DFT results

r2SCAN+D3(BJ) gives HfTa2S2Se4 (P3m1) a cell volume V of 204.7 Å³ and a number of atoms in the cell of 9.